Computed values

BiMgO₃ [#148] by HISS -> lowest ω_opt(Γ) (< 0 if imaginary) 101.7 1/cm
InCa₂PN₄ [#31] by r2SCAN -> lowest ω_opt(Γ) (< 0 if imaginary) 80.41 1/cm